DFT results

| compound | symmetry | case | functional | remark | result |
|---|---|---|---|---|---|
| Sc2Mg2AuCd3 | P-4m2 | - | DFT (r2SCAN) | - | wavelength (dip in reflectance) 510 nm; reflectance (dip in reflectance) 38 % |
| FrLi3Te2 | C2/m | - | r²SCAN+rVV10 | - | electron density of states mass 0.51 m_e; effective density of conduction states at 300 K 9.1e+18 per cm³; distance to the next conduction band 0.51 eV; hole mass 1.1 m_e; hole density of states mass 1.7 m_e; effective density of valence states at 300 K 5.5e+19 per cm³ |
| InGaZnO4 | P2/m | complex formed by H in an interstitial position and a vacancy on the Zn sublattice, alloy with ordered site occupancy | PBE0 | - | binding energy (positive if they attract) (v_Zn(-2) + H_i(+1) → v_Zn–H_i(-1)) 2.33 eV |
| Al3N2P | P3m1 | - | DFT (r2SCAN) | without LO-TO splitting | highest zone-center phonon frequency 786 cm⁻¹ |
| Hf4CrC2Te | P-6m2 | same cell size and shape as Hf4AlC2Te | PBEsol+DMFT | - | largest lasting moment of a d shell in the paramagnet 3.874 μB; largest instantaneous moment of a d shell 4.056 μB |
| Ta2NiRh | P4mm | - | DFT (r2SCAN) | metallic, and in good metals electrons carry most of the heat | bulk over shear modulus 2.74; longitudinal sound speed 4.91 km/s; transverse sound speed 2.43 km/s; mean sound speed 2.73 km/s; Debye temperature 329 K; minimum lattice thermal conductivity 0.89 W/(m K) |
| Sc2InBN4 | Pm | - | hybrid DFT (HSE06) | - | lowest optical phonon at the zone centre (negative if imaginary) -562.6 cm⁻¹ |
| Zr3O | P6322 | T = 600 K | DFT (r2SCAN) | - | frequency below which heat is carried (50%) 90 cm-1; frequency below which heat is carried (90%) 153 cm-1 |
| Cs3IrF7 | P4/mbm | - | r²SCAN shifted to the HSE06 gap | - | refractive index at 589 nm (across c) 1.58; refractive index at 589 nm (along c) 1.59 |
| GeAs | R-3m | - | r²SCAN+rVV10 | - | field gradient Vzz (Ge) -1.87 ×10²¹ V/m²; field gradient's asymmetry (Ge) 0.00; quadrupole coupling size (Ge) 8.87 MHz; highest NQR line (Ge) 1.48 MHz; field gradient Vzz (As) -10.2 ×10²¹ V/m²; field gradient's asymmetry (As) 0.00 |
| amorphous ZrO2 | - | Se on O's site, mean over sites | hybrid DFT (HSE06) | this method failed its lab check; a learned potential made the glass | effective correlation energy U (charge +1) -0.85 eV |
| Rb2Pt3S4 (001) surface | Fmmm | terminated by Rb over 2 S, from the bulk band edges | hybrid DFT (HSE06) | - | surface electron affinity 1.6 eV |
| CuAsBrCl6 | P1 | - | r²SCAN+U+rVV10 | - | net magnetic moment 0.0 μB per atom |
| chalcopyrite CdGeP2 | I-42d | Ge on Cd's site | hybrid DFT (HSE06) | - | transition level above valence band (+2/+1) 0.83 eV; transition level below conduction band (+2/+1) 0.84 eV; transition level above valence band (+1/0) 1.03 eV; transition level below conduction band (+1/0) 0.64 eV |
| LaHI2 | P63/mmc | - | HSE06+D3 | - | formation energy -1.5 eV per atom |
| rhombohedral MgPdF6 (0001)/rhombohedral NiTiO3 (0001) heterojunction | - | - | r²SCAN+rVV10 with HSE06 band edges | - | valence offset (film less substrate) -1.51 eV; conduction offset (film less substrate) -1.44 eV |
| Sc4WMn5 | P4/mmm | - | rev-vdW-DF2 | doubtful: it includes the strain energy of another functional's geometry | formation energy 0.1 eV per atom |
| Y6Rh5Ir | Cmmm | - | DFT (r2SCAN) | - | formation energy -0.9 eV per atom |
| LiMg6InS8 | Fm-3m | - | DFT (r2SCAN) | - | bulk modulus 74 GPa |
| CsLiTe | Pnma | - | HISS | - | calculated smallest direct gap 3.326 eV |
| UCr2Al20 (111) surface | Fd-3m | terminated by U over 3 Al and, on the other side, terminated by 3 Al over 3 Al and 6 Al | DFT (r2SCAN) | - | mean surface energy 1.16 J/m²; mean tensile surface stress averaged over directions 2.0 N/m |
| C14H16O3 | P21/m | - | r²SCAN+rVV10 | elastically unstable | density 1.36 g/cm³ |
| FeRhIrPd | P4mm | - | DFT (r2SCAN) | - | field gradient Vzz (Fe) -1.42 ×10²¹ V/m²; field gradient's asymmetry (Fe) 0.00; field gradient Vzz (Rh) -0.52 ×10²¹ V/m²; field gradient's asymmetry (Rh) 0.00; field gradient Vzz (Pd) 3.58 ×10²¹ V/m²; field gradient's asymmetry (Pd) 0.00 |
| InC4O2F2 | P-1 | - | DFT (PBEsol) | - | formation energy -0.8 eV per atom |
| P63/mmc Nb2GaC(0001) on R-3m RbLuSe2(0001) | - | - | r²SCAN+rVV10 with HSE06 band edges | this method failed a lab check: a barrier's change between two metals on one substrate | electron barrier 2.65 eV; hole barrier 0.01 eV |
| KCaHgCl5 | C2/c | - | r²SCAN+rVV10 | - | mean Bader basin volume (K) 22.6 Å³; mean Bader basin volume (Ca) 13.1 Å³; mean Bader basin volume (Hg) 25.1 Å³; mean Bader basin volume (Cl) 34.8 Å³ |
| La4SbO4Cl | Cmmm | - | DFT (r2SCAN) | - | density 5.90 g/cm³; energy above competing phases -24 meV/atom; cohesive energy 6.33 eV/atom |
| TlAsBr4 | C2/c | - | r²SCAN+rVV10 | - | energy above hull 34 meV/atom; cohesive energy 2.50 eV/atom; density 5.11 g/cm³; formation energy with spin-orbit coupling -0.577 eV/atom |
| Zn2SiO4 | I-42m | - | DFT (r2SCAN) | - | hole mass (in the ab plane) 2.2 m_e; hole mass (along c) 1.6 m_e |
| Au5Cu | P4/mmm | - | PET-MAD-S 1.6 (machine-learned potential) | - | lowest optical phonon at the zone centre (negative if imaginary) 38.58 cm⁻¹ |
| Hg3STe2 | Imm2 | - | DFT (r2SCAN) | - | bulk modulus 44 GPa |
| Ca2Ir2Zn3Ga | Cm | - | DFT (r2SCAN) | - | calculated band gap with spin-orbit coupling 0.00 eV |